Computed values

formula & symmetry & method & result \\
\hline
SrTa2O6 & Pbam & r²SCAN & unit cell volume 240.5 Å³; number of formula units Z 2; volume per atom 13.36 Å³ \\
As1 Li1 & P4/mmm, #123 & PET-MAD-S 1.6 (machine-learned potential) & conventional cell volume (Z = 1) 32.15 Å³ \\
Cs1 Mo3 Te6 & P$\bar{1}$, #2 & r2SCAN+rVV10 & volume of the conventional unit cell (20 atoms) 646.4 Å³ \\
C5 Pb1 Si4 & I$\bar{4}$m2, #119 & PET-MAD-S 1.6+D3(BJ) (machine-learned potential) & volume of the conventional unit cell 232.8 Å³; number of atoms in the cell 20 \\
Cd3 Hg1 S6 Zn2 & Cm, #8 & PET-OMat-S (machine-learned potential) & unit cell volume 580.8 Å³; number of formula units Z 2 \\
Rb1 Se2 Yb1 & R$\bar{3}$m, #166 & r2SCAN+rVV10 & unit cell volume (hexagonal axes, Z = 3) 356.0 Å³; volume per atom 29.67 Å³ \\
Ge4 S1 Se2 Sn1 Te2 & C2/m, #12 & GGA-PBEsol & cell volume V 475.9 Å³; number of formula units Z 2 \\
N4 Tb3 Th1 & Cmmm, #65 & r²SCAN & cell volume V 249.1 Å³; number of formula units Z 2 \\
defect chalcopyrite HgGa$_{2}$S$_{4}$ & - & HSE & cell volume 323.5 Å³; number of atoms in the cell 14 \\
rocksalt TmN & - & r²SCAN & unit cell volume 109.8 Å³; number of atoms in the cell 8 \\
β-GaS & P63/mmc & rev-vdW-DF2 & unit cell volume (Z = 4) 173.2 Å³; volume per atom 21.65 Å³ \\
Sr3ZnO4 & Cmmm & MACE-MPA-0 (machine-learned potential) & unit cell volume (Z = 2) 257.3 Å³; volume per atom 16.08 Å³ \\
Cu4 O1 S1 & P$\bar{4}$3m, #215 & MACE-MPA-0 (machine-learned potential) & conventional cell volume (6 atoms) 99.13 Å³ \\
Ag1 Co3 In2 Ni2 & R3m, #160 & SevenNet-0 (machine-learned potential) & volume of the unit cell (hexagonal axes) 339.3 Å³; number of atoms in the cell 24; volume per atom 14.14 Å³ \\
L10 PtHg & - & r²SCAN & conventional cell volume 35.52 Å³; number of formula units Z 1 \\
Sr4Au3Sb & I4/mmm & r²SCAN & unit cell volume 466.8 Å³; number of atoms in the cell 16 \\
Li2Ti3Ag5 & P4/nmm & GGA-PBEsol & unit cell volume 333.6 Å³; number of atoms in the cell 20; volume per atom 16.68 Å³ \\
Fe2 Ge1 Si1 Zr2 & P$\bar{6}$, #174 & r²SCAN & unit cell volume (18 atoms) 283.1 Å³ \\
Hf3 N5 Zr2 & C2/m, #12 & r²SCAN & conventional cell volume 234.5 Å³; number of formula units Z 2 \\
B6 Na1 Ta1 W1 & R$\bar{3}$m, #166 & r²SCAN & volume of the unit cell (hexagonal axes, Z = 6) 484.4 Å³ \\
CaCd2ZnO4 & P2/m & r²SCAN & cell volume (Z = 1) 99.36 Å³ \\
BaSrMg5Ag5 & Pmmm & r²SCAN & unit cell volume (12 atoms) 288.6 Å³ \\
B1 Hf2 Lu2 S3 & P6$_{3}$/mmc, #194 & GGA-PBE & unit cell volume 286.1 Å³; number of atoms in the cell 16 \\
pyrite-type OsS$_{2}$ & Pa$\bar{3}$, #205 & GGA-PBEsol & unit cell volume 176.4 Å³; number of atoms in the cell 12; volume per atom 14.70 Å³ \\